First-principles data

* monoclinic MgAg6Zn2 (C2/c): r2SCAN meta-GGA plasma frequency 7.14 eV, rms Fermi velocity 11.4 ×10⁵ m/s, resistivity times mean free path 11.5 ×10⁻¹⁶ Ω m², lowest plasma frequency 6.65 eV, highest plasma frequency 7.59 eV, resistivity times mean free path along best axis 10.3 ×10⁻¹⁶ Ω m²